Calculated properties

| compound | symmetry | theory | result | measured |
|---|---|---|---|---|
| CaSO4·2H2O | C2/c | r2SCAN+rVV10 | shear modulus 19.1 GPa; Young's modulus 51.0 GPa; Poisson ratio 0.33; density 2.39 g/cm³; hydrostatic bulk modulus 49.7 GPa; universal anisotropy index 1.4 | shear modulus 15.4 GPa (gypsum, single crystal, 298 K), Poisson's ratio 0.285 (gypsum), density 2.3 g/cm³ (alabaster, massive), bulk modulus 40 GPa (gypsum) |
| LaRuIn | C2/m | r2SCAN meta-GGA | shear modulus 30.1 GPa; Young's modulus 79.0 GPa; Poisson ratio 0.31; density 8.22 g/cm³; hydrostatic bulk modulus 68.3 GPa; universal anisotropy index 1.4 | - |
| MnAgZn4 | P4/mmm | r2SCAN meta-GGA | shear modulus 38.1 GPa; Young's modulus 101 GPa; Poisson ratio 0.33; density 8.03 g/cm³; hydrostatic bulk modulus 99.9 GPa; universal anisotropy index 2.5 | - |
| Nb3Ge | P42/n | r2SCAN meta-GGA | shear modulus 69.4 GPa; Young's modulus 185 GPa; Poisson ratio 0.33; density 8.34 g/cm³; hydrostatic bulk modulus 185 GPa; universal anisotropy index 0.33 | Nb3Ge (β-W type, Pm-3n): density 8.47 g/cm³ (X-ray density) |
| LiMgHfNbO6 | R3 | r2SCAN meta-GGA | shear modulus 62 GPa; Young's modulus 161 GPa | - |
| Lu3SnC | Pm-3m | r2SCAN meta-GGA | shear modulus 77.5 GPa; Young's modulus 184 GPa; Poisson ratio 0.18; density 10.3 g/cm³; hydrostatic bulk modulus 96.9 GPa; universal anisotropy index 0.05 | - |
| HfZr5 | P6/mmm | r2SCAN meta-GGA | shear modulus 55.2 GPa; Young's modulus 140 GPa; Poisson ratio 0.27; density 7.67 g/cm³; hydrostatic bulk modulus 100 GPa; universal anisotropy index 0.28 | - |
| CaTi2O4 | Cmcm | r2SCAN meta-GGA | shear modulus 98 GPa; Young's modulus 252 GPa | - |
| Y4MgAg3 | Pmmm | r2SCAN meta-GGA | shear modulus 28.0 GPa; Young's modulus 73.1 GPa; Poisson ratio 0.31; density 5.93 g/cm³; hydrostatic bulk modulus 62.7 GPa; universal anisotropy index 0.42 | - |
| YMgPt | Pnma | r2SCAN meta-GGA | shear modulus 31.6 GPa; Young's modulus 84.9 GPa; Poisson ratio 0.34; density 8.04 g/cm³; hydrostatic bulk modulus 90.6 GPa; universal anisotropy index 0.63 | - |
| BaCoO2 | P3121 | r2SCAN meta-GGA | shear modulus 31 GPa; Young's modulus 83 GPa | - |
| Al2SnO4 | Ama2 | r2SCAN meta-GGA | shear modulus 35.4 GPa; Young's modulus 90.0 GPa; Poisson ratio 0.27; density 3.99 g/cm³; hydrostatic bulk modulus 64.5 GPa; universal anisotropy index 1.4 | - |
| Zr2C | P-3m1 | r2SCAN meta-GGA | shear modulus 51 GPa | - |
| Sc5Ag4Ga | P4/mmm | r2SCAN meta-GGA | shear modulus 36.1 GPa; Young's modulus 95.2 GPa; Poisson ratio 0.32; density 6.13 g/cm³; hydrostatic bulk modulus 88.5 GPa; universal anisotropy index 1.1 | - |
| YSc(BO3)2 | R-3 | r2SCAN meta-GGA | shear modulus 70 GPa; Young's modulus 184 GPa | - |
| Na3Ga3Te2O12 | Ia-3d | r2SCAN meta-GGA | shear modulus 63.6 GPa; Young's modulus 161 GPa; Poisson ratio 0.27; density 5.09 g/cm³; hydrostatic bulk modulus 114 GPa; universal anisotropy index 0.04 | - |